{"formula": "BaSrH2Br4", "sg": "#1", "case": "P1 ordered phase, 58% dissimilar pairs", "xc": "DFT-LDA", "remark": "doubtful: it includes the strain energy of another functional's geometry", "energy relative to the Pm order [meV/atom]": 7.090}